Calculated properties

[r2SCAN+rVV10 with the gap of HSE06, with independent particles] InMgCuTe3 (C222_1): k (film, λ = 365 nm) = 0.69, film RI at 365 nm = 2.88